Calculated properties

Within r2SCAN, ZrMnPt2 in No. 139 is found to have a total DOS at the Fermi energy calculated with SOC of 0.29 per eV per atom and a cohesive energy with SOC of 5.67 eV per atom.

Within r²SCAN+rVV10, SrLaAuSe2S in No. 63 is found to have a 11 component of the elastic stiffness tensor in Voigt notation of 108 GPa, a 12 component of the elastic stiffness tensor in Voigt notation of 38.4 GPa, a 13 component of the elastic stiffness tensor in Voigt notation of 28.8 GPa, a 22 component of the elastic stiffness tensor in Voigt notation of 78.0 GPa, a 23 component of the elastic stiffness tensor in Voigt notation of 39.4 GPa and a 33 component of the elastic stiffness tensor in Voigt notation of 96.4 GPa.

Within r2SCAN, V3Cr5 in No. 123 is found to have a cell parameter a of 2.868 Å, a c-axis lattice parameter of 11.56 Å, a mass density of 7.206 g cm⁻³, an average nearest-neighbor distance of 2.464 Å, a shortest V–neighbor distance in the first coordination shell of 2.488 Å and a d_max from V to its first coordination shell of 2.529 Å.

LaPd2Cu in No. 166 was studied in r2SCAN, where its occupation n_3d per Cu atom equals 9.7 and its centre of gravity of the occupied Cu 3d states with respect to the Fermi energy equals -2.46 eV.

Within r²SCAN+rVV10, NbSe2/1L WS2 is found to have an unrelaxed separation energy per unit area of 0.305 J/m², a vertical separation dz at the interface of 3.37 Å, a work function Φ of the contact of 5.79 eV and a vacuum level change (sheet-covered minus bare surface) of -0.223 eV.

Ba3Zn9Ga2 in No. 71 was studied in r2SCAN, where its Vzz(Ga) equals 3.38 ×10²¹ V/m², its Ga quadrupolar asymmetry parameter ηQ equals 0.97, its magnitude of the Ga quadrupole coupling constant equals 14.0 MHz and its frequency of the uppermost Ga NQR line equals 7.99 MHz.

SrLa2O4 in No. 156 was studied in HSE06, where its calculated Eg equals 4.93 eV.

Mg2LaZnP3 in No. 194 was studied in HSE06, where its calculated Eg equals 1.14 eV.

AgCuCd2F8 in No. 2 was studied in r2SCAN, where its effective density of states in the valence band at 300 K equals 8.7e+20 per cm³, its VB1–VB2 splitting in the spin channel of the VBM equals 0.15 eV and its energy distance to the opposite-spin VBM equals 0.26 eV.

Interstitial Mg in MgP2O6 in C2/c was studied in HSE06 (remark: further charges may be stable), where its (2+/0) CTL above the VBM equals 4.25 eV and its (2+/0) CTL below the CBM equals 3.49 eV.

Within r²SCAN + spin-orbit coupling, ScHfCr4 in No. 22 is found to have a magnetic anisotropy energy density of 2.33 MJ/m³ and a MCA energy of 0.37 meV per magnetic atom.

Within the study of doping limits (r²SCAN+rVV10, against HSE06's band edges), Cu2GeTeSe2 in Imm2 is found to have an E_CBM − E_pin for n-type doping of 0.04 eV, a p-type doping limit above the VBM of -0.53 eV and a doping limit (lesser of n-type and p-type) of -0.53 eV.

Within r2SCAN, a (132) slab of CoNi2Si6 in No. 71 (treated as non-magnetic) is found to have a work function Φ of 4.94 eV.

Within r²SCAN+rVV10, La2Si2O7(001) (P21/c)/WC(10-10) (P-6m2) (remark: this method missed its lab check) is found to have a film k-value (static, out-of-plane) of 10.7.

Sn2GeSe3 in No. 156 was studied in PET-OMAD-S (machine-learned potential), where its formation enthalpy equals -0.37 eV per atom.

LaCo2Ga3 in No. 63 was studied in r2SCAN, where its formation enthalpy equals -0.44 eV per atom.

Within HSE06, Cd2Hg2ZnSe5 in Cm (-0.75% biaxial strain in the (001) plane) is found to have a calculated lowest direct band-gap energy E_dir of 0.830 eV, an energy difference ΔE with respect to the unstrained lattice of 0.637 meV/atom and an average in-plane stress (σxx + σyy)/2 (tensile > 0) of -0.489 GPa.

Within r²SCAN with HSE06 band edges, magnesium-site scandium (Sc(Mg)) in hexagonal RbMgF3 (Wyckoff site 2a, x = 0, y = 0, z = 0) (remark: further charges may be stable) is found to have a PL band width W(300 K) for hole capture by the 0 state of 0.79 eV.

Within r²SCAN+rVV10 shifted to the HSE06 gap, SbNSe in P21/c is found to have a refractive index at 589 nm nearly normal to the bc plane of 2.36, an index of refraction along b at a wavelength of 589 nm of 3.24 and an index of refraction at 589 nm for light polarized 3° from the c-axis of 3.28.

Within r2SCAN, ZnGaON in Pmc21 is found to have a distance between the nearest gallium and nitrogen atoms of 1.89 Å, a distance between the nearest gallium and oxygen atoms of 1.93 Å and a distance between the nearest zinc and nitrogen atoms of 1.98 Å.

K2Se3 in Cmc21 was studied in r²SCAN+rVV10, where its upper limit of the phonon spectrum equals 252 1/cm, its highest Γ-point LO phonon wavenumber equals 252 1/cm, its average phonon frequency equals 116 1/cm, its Debye temperature from the first moment of the phonon density of states equals 222 K, its largest frequency gap in the phonon band structure equals 51 1/cm and its vibrational energy at 0 K equals 21.6 meV/atom.

BaVF7 in No. 11 was studied in r2SCAN, where its 1D u_rms(Ba) at 298 K equals 0.104 Å, its 1D u_rms(V) at 298 K equals 0.094 Å and its 1D u_rms(F) at 298 K equals 0.153 Å.

Na8GeP4 in Fd-3m was studied in r2SCAN, where its E above hull equals 0.0 meV/atom, its cohesive energy (E_coh) equals 2.50 eV per atom and its mass density equals 2.11 g cm⁻³.

Within r²SCAN+rVV10, CuTe in No. 129 is found to have an occupation n_3d per Cu atom of 9.7, a centre of gravity of the occupied Cu 3d states with respect to the Fermi energy of -2.99 eV, an occupation n_5s per Te atom of 1.9, a centre of gravity of the occupied Te 5s states with respect to the Fermi energy of -11.33 eV, an occupation n_5p per Te atom of 4.4 and a centre of gravity of the occupied Te 5p states with respect to the Fermi energy of -3.00 eV.

TiGeO4 in Cmmm was studied in r2SCAN, where its shear modulus of elasticity equals 134 GPa and its elastic modulus (E) equals 338 GPa.

Within r2SCAN, CdSe2 in No. 225 is found to have a cell volume per atom of 24.7 Å³ per atom.

TlHgF6 in P-1 was studied in r²SCAN+rVV10, where its mh* at 11° from [011] equals 4.4 m0, its mh* at 24° from [11−1] equals 9.8 m0 and its mh* at 17° from [1−11] equals 13 m0.

Rh2InSn3 in No. 42 was studied in HSE06, where its lowest zone-center optical phonon frequency (negative if imaginary) equals 94.50 1/cm.

1T-TaS2/1L ZrSe2 was studied in r²SCAN+rVV10, where its unrelaxed separation energy per unit area equals 0.275 J/m², its vertical separation dz at the interface equals 3.26 Å and its work function Φ of the contact equals 5.18 eV.

Within r2SCAN, La2CoGa4Sn2 in No. 139 is found to have an occupation n_4s per Ga atom of 1.2, a centre of gravity of the occupied Ga 4s states with respect to the Fermi energy of -6.05 eV, an occupation n_4p per Ga atom of 1.9, a centre of gravity of the occupied Ga 4p states with respect to the Fermi energy of -3.02 eV, an occupation n_5s per Sn atom of 1.3 and a centre of gravity of the occupied Sn 5s states with respect to the Fermi energy of -7.60 eV.

Within HSE06, BaMgHgCl6 in No. 149 is found to have a calculated minimum direct band gap of 4.33 eV, a bandgap calculated with spin–orbit coupling (SOC) of 4.20 eV and a calculated direct gap Eg,dir with spin-orbit coupling included of 4.30 eV.

Zr4Fe2In5 in No. 10 was studied in r²SCAN + spin-orbit coupling, where its orbital magnetic moment of iron with spins along the b axis equals 0.037 Bohr magnetons.